Simulation summary

Task: estimate the MACE-MPA-0 (machine-learned potential) result for the Co-Cu-Al compound Co$_{2}$Cu$_{4}$Al (space group Cm, No. 8).
Answer: volume of the unit cell (Z = 2) 167.2 Å³

Task: estimate the PBEsol result for SiGe (space group P$\bar{3}$m1, No. 164).
Answer: unit cell volume 171.4 Å³ and number of atoms in the cell 8

Q: What does PBE give for CrSeCl (space group P213)?
A: The volume of the unit cell is 234.6 Å³, the number of atoms in the cell is 12 and the volume per atom is 19.55 Å³.

Task: estimate the HSE06 result for rubidium potassium silver telluride (RbKAg$_{2}$Te$_{2}$) (space group P$\bar{3}$m1, No. 164).
Answer: volume of the conventional unit cell (6 atoms) 203.2 Å³

Q: What does MS-B86bl give for rock-salt YN (space group Fm-3m)?
A: The volume of the conventional unit cell is 118.4 Å³ and the number of formula units Z is 4.

Task: estimate the PET-OMat-S (machine-learned potential) result for calcium gold arsenide (Ca$_{2}$AuAs) (space group Fm$\bar{3}$m, No. 225).
Answer: unit cell volume (Z = 4) 387.3 Å³

Task: estimate the PBEsol result for silver bismuth oxide (AgBiO$_{2}$) (space group P6$_{3}$/mmc, No. 194).
Answer: unit cell volume (8 atoms) 145.1 Å³ and volume per atom 18.14 Å³

Q: What does vdW-DF3-opt1 give for Zr2SiC (space group P63/mmc)?
A: The volume of the unit cell (Z = 2) is 127.7 Å³.

Q: What does r2SCAN give for LiPd (space group Cmcm)?
A: The unit cell volume (Z = 4) is 113.5 Å³.

Task: estimate the r2SCAN result for the Zr-Co-Ga compound Zr$_{3}$CoGa$_{5}$ (space group P$\bar{6}$2m, No. 189).
Answer: cell volume V 149.6 Å³, number of formula units Z 1 and volume per atom 16.62 Å³

Q: What does r2SCAN give for CsRh2Sb2 (space group I4/mmm)?
A: The volume of the conventional unit cell (10 atoms) is 280.8 Å³.

Q: What does vdW-DF-cx give for L12 Pt$_{3}$Ge (space group Pm$\bar{3}$m, No. 221)?
A: The volume of the unit cell (4 atoms) is 60.81 Å³.

Q: What does PBE give for the Pt-Fe-Ni compound Pt$_{3}$Fe$_{2}$Ni$_{5}$ (space group P4/mmm, No. 123)?
A: The unit-cell volume is 126.6 Å³ and the number of atoms in the cell is 10.

Task: estimate the r2SCAN result for the Sr-Ag-In compound SrAg$_{4}$In$_{4}$ (space group I4/m, No. 87).
Answer: cell volume (Z = 2) 431.1 Å³

Task: estimate the r²SCAN+D3(BJ)-ATM result for Mg2Zn3O5 (space group I4/mmm).
Answer: cell volume 189.8 Å³ and number of formula units Z 2

Q: What does PET-MAD-S 1.6 (machine-learned potential) give for PbIn2O4 (space group Ama2)?
A: The unit-cell volume is 513.5 Å³, the number of formula units Z is 4 and the volume per atom is 18.34 Å³.

Q: What does HSE12 give for the Pt-Pd compound PtPd (space group P$\bar{6}$m2, No. 187)?
A: The volume of the unit cell (Z = 1) is 29.96 Å³.

Q: What does r2SCAN give for rhenium silicide (Re$_{5}$Si) (space group Cmmm, No. 65)?
A: The unit cell volume (Z = 2) is 172.8 Å³.

Task: estimate the MACE-MPA-0 (machine-learned potential) result for InAlAsSb (space group P3m1, No. 156).
Answer: cell volume V 117.6 Å³ and number of formula units Z 1

Task: estimate the r2SCAN result for orthorhombic beta-lithium aluminum oxide.
Answer: unit cell volume 160.8 Å³ and number of formula units Z 4

Q: What does HSE06 give for chromium aluminum germanide (Cr$_{6}$AlGe) (space group Pm$\bar{3}$, No. 200)?
A: The unit cell volume is 92.28 Å³ and the number of atoms in the cell is 8.

Task: estimate the PET-OMat-S (machine-learned potential) result for magnesium tin telluride (Mg$_{4}$SnTe$_{5}$) (space group Imm2, No. 44).
Answer: unit cell volume 733.8 Å³, number of atoms in the cell 20 and volume per atom 36.69 Å³

Task: estimate the PBEsol+D3(BJ) result for AsSBr (space group P21/m).
Answer: unit cell volume (Z = 2) 138.5 Å³

Task: estimate the LDA result for vanadium gold carbide (V$_{2}$AuC) (space group R3m, No. 160).
Answer: volume of the conventional unit cell (hexagonal axes) 142.7 Å³ and number of atoms in the cell 12